Simulation summary

compound & space group & method & remark & result \\
\hline
ordered Hg$_{0.5}$Zn$_{0.5}$Te & R3m, No. 160 & PBE & - & volume of the unit cell (hexagonal axes) 402.2 Å³; number of atoms in the cell 12; volume per atom 33.52 Å³ \\
Na$_{2}$Nb$_{2}$MoO$_{6}$ & C222$_{1}$, No. 20 & r2SCAN & - & volume of the unit cell (Z = 4) 510.8 Å³; volume per atom 11.61 Å³ \\
Sc3Sb2Te & C2/m & r²SCAN+SOC & - & volume of the unit cell (Z = 2) 305.4 Å³ \\
AlAs & I4/mmm & GFN1-xTB (tight binding) & - & volume of the unit cell 66.16 Å³; number of formula units Z 2 \\
HfTiN$_{2}$O & I4mm, No. 107 & SevenNet-0 (machine-learned potential) & - & volume of the unit cell 159.0 Å³; number of formula units Z 2 \\
CoCuCrS4 & P222 & r²SCAN+rVV10 & doubtful & volume of the unit cell 138.9 Å³; number of formula units Z 1 \\
Fe6AlAsN2 & I-42m & PET-OMat-S (machine-learned potential) & - & volume of the unit cell 213.2 Å³; number of atoms in the cell 20; volume per atom 10.66 Å³ \\
MgGa$_{2}$I$_{4}$ & C2/m, No. 12 & r²SCAN+rVV10 & - & volume of the unit cell (14 atoms) 469.4 Å³; volume per atom 33.53 Å³ \\
GdCl$_{3}$·6H$_{2}$O & P2/c, No. 13 & r²SCAN+rVV10 & - & volume of the unit cell 478.3 Å³; number of formula units Z 2 \\
SnGeSb4Te8 & Cm & PBE & - & volume of the unit cell 967.8 Å³; number of formula units Z 2 \\
Ni$_{2}$NbO$_{5}$ & P2/c, No. 13 & r²SCAN+U & - & volume of the unit cell 678.4 Å³; number of atoms in the cell 64 \\
SnSSe & P2$_{1}$/m, No. 11 & PBE+D3(BJ) & - & volume of the unit cell (6 atoms) 144.5 Å³; volume per atom 24.09 Å³ \\
Li$_{2}$Cr$_{3}$(P$_{2}$O$_{7}$)$_{2}$ & P-1, No. 2 & r²SCAN+U & - & volume of the unit cell (23 atoms) 261.3 Å³; volume per atom 11.36 Å³ \\
LiCaCl$_{3}$ & R3c, No. 161 & HSE06 & - & volume of the unit cell (hexagonal axes) 711.3 Å³; number of atoms in the cell 30 \\
PtCu6 & I4/mmm & MEAM (force field) & doubtful: it relaxed to a cell whose proportions differ from the given one's by over 8% & volume of the unit cell 173.3 Å³; number of formula units Z 2 \\
BiSb$_{2}$Te$_{3}$ & P-3m1, No. 164 & r2SCAN & - & volume of the unit cell 415.1 Å³; number of atoms in the cell 12 \\
CrFeB$_{2}$ & Amm2, No. 38 & SevenNet-l3i5 (machine-learned potential) & - & volume of the unit cell (Z = 2) 66.28 Å³ \\
Cs$_{2}$AuZnO & P2$_{1}$/m, No. 11 & r²SCAN+rVV10 & - & volume of the unit cell (10 atoms) 276.9 Å³ \\
SrC$_{2}$N$_{2}$S$_{2}$ & C2/c, No. 15 & r2SCAN & - & volume of the unit cell 537.4 Å³; number of atoms in the cell 28 \\
GaBAs2 & R3m & SevenNet-l3i5 (machine-learned potential) & - & volume of the unit cell (hexagonal axes) 222.6 Å³; number of formula units Z 3 \\
K$_{6}$CdBr$_{8}$ & Fm-3m, No. 225 & r²SCAN+rVV10 & - & volume of the unit cell (60 atoms) 2171 Å³; volume per atom 36.18 Å³ \\
SnN$_{2}$O$_{6}$ & P2$_{1}$, No. 4 & r²SCAN+rVV10 & - & volume of the unit cell 895.0 Å³; number of atoms in the cell 72 \\
V$_{2}$CPb & P6$_{3}$/mmc, No. 194 & HISS & - & volume of the unit cell 112.1 Å³; number of formula units Z 2 \\
NaBiS$_{2}$ & C2/m, No. 12 & r²SCAN+rVV10 & - & volume of the unit cell (Z = 14) 1300 Å³ \\
zincblende Si$_{0.5}$Ge$_{0.5}$ & - & CHGNet 0.3.0 (machine-learned potential) & - & volume of the unit cell (8 atoms) 177.0 Å³ \\
MgTe$_{3}$O$_{8}$ & P4$_{2}$/m, No. 84 & r²SCAN+rVV10 & - & volume of the unit cell (24 atoms) 291.4 Å³ \\
CaAlGeO$_{4}$F & C2/c, No. 15 & HSE06 & - & volume of the unit cell 367.1 Å³; number of atoms in the cell 32 \\
Na$_{2}$MnSnI$_{6}$ & R3, No. 146 & r2SCAN & - & volume of the unit cell (hexagonal axes, Z = 3) 1121 Å³; volume per atom 37.35 Å³ \\
Zr$_{4}$GeTe$_{5}$ & R-3m, No. 166 & r²SCAN+rVV10 & - & volume of the unit cell (hexagonal axes) 816.9 Å³; number of atoms in the cell 30 \\
3R-NbS2 & R3m & r²SCAN+D3(BJ) & - & volume of the unit cell (hexagonal axes) 174.2 Å³; number of atoms in the cell 9 \\
marcasite-type CuSe$_{2}$ & - & r2SCAN & - & volume of the unit cell (Z = 2) 117.4 Å³; volume per atom 19.57 Å³ \\
ScAuO & P4/nmm, No. 129 & SevenNet-l3i5+D3(BJ) (machine-learned potential) & doubtful: it relaxed to a cell whose proportions differ from the given one's by over 8% & volume of the unit cell (6 atoms) 91.58 Å³ \\